Simulation summary

At the r²SCAN+D3(BJ) level, monoclinic HfTiSe4 in No. 10 (at 4 GPa) shows a longest center-to-vertex distance in the Hf coordination polyhedron of 2.621 Å and a volume change of -8.676 %. At the r2SCAN level, orthorhombic ScHf4Ti in No. 38 (-2.4% biaxial strain in the (100) plane) shows a longest center-to-vertex distance in the Hf coordination polyhedron of 3.150 Å and a perpendicular strain ε_⊥ along the (100) normal of 1.683 %.